r²SCAN predicts that orthorhombic Pd2Tl (space group Pnma) has a DOS(EF) of 0.42 per eV per atom.

r²SCAN predicts that Lu3AlO6 (space group Cmc21) has an O a-axis RMS displacement at 298 K of 0.076 angstrom, a √⟨u_b²⟩ of O at 298 K of 0.073 angstrom and an rms displacement of O along c at 298 K of 0.071 angstrom.

r²SCAN gives hexagonal CrRu3 (space group P6_3/mmc) a maximum magnetic moment on an individual atom of 2.39 μ_B, a magnetisation μ0M of 0.17 T, a Fermi-level spin polarization magnitude of 3 % and an energy gain of the FM state over the most stable alternative spin configuration of 66 meV per magnetic atom.

r²SCAN gives monoclinic Nb6Mo (space group C2/m) a shear modulus G of 27.9 GPa, a Young's modulus of 79.8 GPa, a Poisson coefficient of 0.43, a density of 8.79 g cm⁻³, a bulk modulus B of 185 GPa and a universal elastic anisotropy index of 3.9.